Calculated properties

## Cu1 Sc1 Se3 Sn1 in Cmcm
r2SCAN results
EFG tensor eigenvalue V_zz for Cu: 1.01 ×10²¹ V/m²
asymmetry parameter of the electric field gradient at Cu: 0.14
Cu NQCC (absolute value): 5.35 MHz
highest-frequency Cu NQR line: 2.69 MHz
EFG tensor eigenvalue V_zz for Sc: 0.84 ×10²¹ V/m²
asymmetry parameter of the electric field gradient at Sc: 0.98

## Bi2 S2 Se1 in R-3m
r2SCAN+rVV10 results
EFG tensor eigenvalue V_zz for Bi: 3.31 ×10²¹ V/m²
asymmetry parameter of the electric field gradient at Bi: 0.00
Bi NQCC (absolute value): 33.8 MHz
highest-frequency Bi NQR line: 5.63 MHz
EFG tensor eigenvalue V_zz for Se: 9.47 ×10²¹ V/m²
asymmetry parameter of the electric field gradient at Se: 0.00

## BaCm2F8 in C2/m
r2SCAN results
EFG tensor eigenvalue V_zz for Ba: 5.39 ×10²¹ V/m²
asymmetry parameter of the electric field gradient at Ba: 0.26
Ba NQCC (absolute value): 30.8 MHz
highest-frequency Ba NQR line: 15.6 MHz

## DyFeGe2O7 in C2/m
r2SCAN+U results
EFG tensor eigenvalue V_zz for Fe: -5.06 ×10²¹ V/m²
asymmetry parameter of the electric field gradient at Fe: 0.46

## Ba2CePtO6 in Fm-3m
r2SCAN results
EFG tensor eigenvalue V_zz for Ba: 0.00 ×10²¹ V/m²
EFG tensor eigenvalue V_zz for Ce: 0.00 ×10²¹ V/m²
EFG tensor eigenvalue V_zz for Pt: 0.00 ×10²¹ V/m²
EFG tensor eigenvalue V_zz for O: 9.75 ×10²¹ V/m²
asymmetry parameter of the electric field gradient at O: 0.00
O NQCC (absolute value): 6.03 MHz

## Na2Zn(OH)4 in P21/c
r2SCAN results
EFG tensor eigenvalue V_zz for Zn: -3.74 ×10²¹ V/m²
asymmetry parameter of the electric field gradient at Zn: 0.09
Zn NQCC (absolute value): 11.0 MHz
highest-frequency Zn NQR line: 3.30 MHz

## Ag2 Al2 Au3 in C2/m
r2SCAN results
EFG tensor eigenvalue V_zz for Ag: -3.14 ×10²¹ V/m²
EFG tensor eigenvalue V_zz for Al: 2.62 ×10²¹ V/m²
asymmetry parameter of the electric field gradient at Al: 0.07
Al NQCC (absolute value): 9.30 MHz
highest-frequency Al NQR line: 2.79 MHz

## Ba2 Ge1 Zn2 in C2/m
r2SCAN results
EFG tensor eigenvalue V_zz for Ge: -2.56 ×10²¹ V/m²
asymmetry parameter of the electric field gradient at Ge: 0.78
Ge NQCC (absolute value): 12.2 MHz
highest-frequency Ge NQR line: 1.92 MHz

## Cu2 Mn1 Rh1 in P4/mmm
r2SCAN results
EFG tensor eigenvalue V_zz for Mn: 2.58 ×10²¹ V/m²
asymmetry parameter of the electric field gradient at Mn: 0.00
Mn NQCC (absolute value): 20.6 MHz
highest-frequency Mn NQR line: 6.17 MHz
EFG tensor eigenvalue V_zz for Rh: -5.62 ×10²¹ V/m²
asymmetry parameter of the electric field gradient at Rh: 0.00

## NaLiMgSe2 in P3m1
r2SCAN results
EFG tensor eigenvalue V_zz for Na: 0.027 ×10²¹ V/m²
asymmetry parameter of the electric field gradient at Na: 0.00
Na NQCC (absolute value): 0.069 MHz
highest-frequency Na NQR line: 0.035 MHz
EFG tensor eigenvalue V_zz for Li: 0.142 ×10²¹ V/m²
asymmetry parameter of the electric field gradient at Li: 0.00

## zirconium tritelluride (ZrTe3) in P21/m
r2SCAN+rVV10 results
EFG tensor eigenvalue V_zz for Zr: 1.24 ×10²¹ V/m²
asymmetry parameter of the electric field gradient at Zr: 0.71
Zr NQCC (absolute value): 5.29 MHz
highest-frequency Zr NQR line: 1.47 MHz

## Co1 Ge3 in Cmce
r2SCAN results
EFG tensor eigenvalue V_zz for Co: 0.67 ×10²¹ V/m²
asymmetry parameter of the electric field gradient at Co: 0.52
Co NQCC (absolute value): 6.84 MHz
highest-frequency Co NQR line: 1.42 MHz

## MnAs2 in Pnnm
r2SCAN results
EFG tensor eigenvalue V_zz for Mn: 2.13 ×10²¹ V/m²
asymmetry parameter of the electric field gradient at Mn: 0.99
Mn NQCC (absolute value): 17.0 MHz
highest-frequency Mn NQR line: 4.51 MHz
EFG tensor eigenvalue V_zz for As: 12.3 ×10²¹ V/m²
asymmetry parameter of the electric field gradient at As: 0.61

## magnesium selenide (MgSe) in P63/m
r2SCAN+rVV10 results
EFG tensor eigenvalue V_zz for Mg: 0.76 ×10²¹ V/m²
asymmetry parameter of the electric field gradient at Mg: 0.62
Mg NQCC (absolute value): 3.67 MHz
highest-frequency Mg NQR line: 1.03 MHz
EFG tensor eigenvalue V_zz for Se: -3.32 ×10²¹ V/m²
asymmetry parameter of the electric field gradient at Se: 0.55

## Ba1 Bi1 Na3 Sb2 Sr2 in Amm2
r2SCAN+rVV10 results
EFG tensor eigenvalue V_zz for Sb: 2.59 ×10²¹ V/m²
asymmetry parameter of the electric field gradient at Sb: 0.46
Sb NQCC (absolute value): 34.0 MHz
highest-frequency Sb NQR line: 9.83 MHz

## Ir9 Mn2 Ru1 in P4/mmm
r2SCAN results
EFG tensor eigenvalue V_zz for Mn: -1.02 ×10²¹ V/m²
asymmetry parameter of the electric field gradient at Mn: 0.00
Mn NQCC (absolute value): 8.14 MHz
highest-frequency Mn NQR line: 2.44 MHz

## Ag1 K1 La2 S4 in Cmcm
r2SCAN+rVV10 results
EFG tensor eigenvalue V_zz for La: 3.15 ×10²¹ V/m²
asymmetry parameter of the electric field gradient at La: 0.27
La NQCC (absolute value): 15.7 MHz
highest-frequency La NQR line: 3.34 MHz

## Hg1 Ni1 O6 Pu1 in C2/c
r2SCAN+U results
EFG tensor eigenvalue V_zz for Ni: 1.49 ×10²¹ V/m²
asymmetry parameter of the electric field gradient at Ni: 0.79
Ni NQCC (absolute value): 5.84 MHz
highest-frequency Ni NQR line: 3.21 MHz

## Al4 Pt2 Rh1 in R-3m
r2SCAN results
EFG tensor eigenvalue V_zz for Rh: 2.10 ×10²¹ V/m²
asymmetry parameter of the electric field gradient at Rh: 0.00

## KZnNpO5 in C2/c
r2SCAN results
EFG tensor eigenvalue V_zz for K: 3.31 ×10²¹ V/m²
asymmetry parameter of the electric field gradient at K: 0.36
K NQCC (absolute value): 4.83 MHz
highest-frequency K NQR line: 2.47 MHz
EFG tensor eigenvalue V_zz for Zn: 1.73 ×10²¹ V/m²
asymmetry parameter of the electric field gradient at Zn: 0.48

## Y6Rh2Te3S in C2/m
r2SCAN+rVV10 results
EFG tensor eigenvalue V_zz for Rh: -2.48 ×10²¹ V/m²
asymmetry parameter of the electric field gradient at Rh: 0.54
EFG tensor eigenvalue V_zz for S: 0.63 ×10²¹ V/m²
asymmetry parameter of the electric field gradient at S: 0.03
S NQCC (absolute value): 1.05 MHz
highest-frequency S NQR line: 0.525 MHz

## Cs2 Eu1 Sb2 Sr1 in P-4m2
r2SCAN+rVV10 results
EFG tensor eigenvalue V_zz for Cs: -0.57 ×10²¹ V/m²
asymmetry parameter of the electric field gradient at Cs: 0.52
Cs NQCC (absolute value): 0.047 MHz
highest-frequency Cs NQR line: 0.010 MHz
EFG tensor eigenvalue V_zz for Sr: 3.32 ×10²¹ V/m²
asymmetry parameter of the electric field gradient at Sr: 0.00

## Na1 S7 Si1 Sm3 in P63
r2SCAN results
EFG tensor eigenvalue V_zz for Na: 0.48 ×10²¹ V/m²
asymmetry parameter of the electric field gradient at Na: 0.00
Na NQCC (absolute value): 1.20 MHz
highest-frequency Na NQR line: 0.600 MHz
EFG tensor eigenvalue V_zz for Si: -1.01 ×10²¹ V/m²
asymmetry parameter of the electric field gradient at Si: 0.00

## Ca1 Pd1 Pt2 Si2 in P-3m1
r2SCAN results
EFG tensor eigenvalue V_zz for Ca: -0.73 ×10²¹ V/m²
asymmetry parameter of the electric field gradient at Ca: 0.00
Ca NQCC (absolute value): 0.719 MHz
highest-frequency Ca NQR line: 0.154 MHz
EFG tensor eigenvalue V_zz for Pd: 2.60 ×10²¹ V/m²
asymmetry parameter of the electric field gradient at Pd: 0.00

## TaNi6Zn5 in Cmmm
r2SCAN results
EFG tensor eigenvalue V_zz for Ta: 9.99 ×10²¹ V/m²
asymmetry parameter of the electric field gradient at Ta: 0.37
Ta NQCC (absolute value): 766 MHz
highest-frequency Ta NQR line: 162 MHz

## Au4 Bi1 Pd4 in I4/mmm
r2SCAN results
EFG tensor eigenvalue V_zz for Pd: -4.01 ×10²¹ V/m²
asymmetry parameter of the electric field gradient at Pd: 0.06
Pd NQCC (absolute value): 64.0 MHz
highest-frequency Pd NQR line: 19.2 MHz
EFG tensor eigenvalue V_zz for Bi: -22.8 ×10²¹ V/m²
asymmetry parameter of the electric field gradient at Bi: 0.00

## MnCr2AsO8 in Cmmm
r2SCAN+U results
EFG tensor eigenvalue V_zz for Mn: -4.29 ×10²¹ V/m²
asymmetry parameter of the electric field gradient at Mn: 0.59
Mn NQCC (absolute value): 34.3 MHz
highest-frequency Mn NQR line: 9.71 MHz
EFG tensor eigenvalue V_zz for Cr: 4.88 ×10²¹ V/m²
asymmetry parameter of the electric field gradient at Cr: 0.77

## Ca1 Ni1 S3 U1 in Cmcm
r2SCAN results
EFG tensor eigenvalue V_zz for Ca: 1.69 ×10²¹ V/m²
asymmetry parameter of the electric field gradient at Ca: 0.79
Ca NQCC (absolute value): 1.67 MHz
highest-frequency Ca NQR line: 0.334 MHz
EFG tensor eigenvalue V_zz for Ni: -1.73 ×10²¹ V/m²
asymmetry parameter of the electric field gradient at Ni: 0.00

## Al4 Ge1 Pd1 in I41/amd
r2SCAN results
EFG tensor eigenvalue V_zz for Pd: 0.27 ×10²¹ V/m²
asymmetry parameter of the electric field gradient at Pd: 0.00
Pd NQCC (absolute value): 4.35 MHz
highest-frequency Pd NQR line: 1.30 MHz
EFG tensor eigenvalue V_zz for Al: -2.90 ×10²¹ V/m²
asymmetry parameter of the electric field gradient at Al: 0.62

## Mn1 S3 Tl1 Zr1 in Cmcm
r2SCAN results
EFG tensor eigenvalue V_zz for Zr: 1.85 ×10²¹ V/m²
asymmetry parameter of the electric field gradient at Zr: 0.69
Zr NQCC (absolute value): 7.85 MHz
highest-frequency Zr NQR line: 2.19 MHz

## F6 In1 Nb1 in R-3
r2SCAN results
EFG tensor eigenvalue V_zz for In: -2.57 ×10²¹ V/m²
asymmetry parameter of the electric field gradient at In: 0.00
In NQCC (absolute value): 48.0 MHz
highest-frequency In NQR line: 8.00 MHz
EFG tensor eigenvalue V_zz for Nb: -1.57 ×10²¹ V/m²
asymmetry parameter of the electric field gradient at Nb: 0.00

## Ge1 Se4 Sr2 in Ama2
r2SCAN+rVV10 results
EFG tensor eigenvalue V_zz for Ge: 1.37 ×10²¹ V/m²
asymmetry parameter of the electric field gradient at Ge: 0.63
Ge NQCC (absolute value): 6.51 MHz
highest-frequency Ge NQR line: 1.05 MHz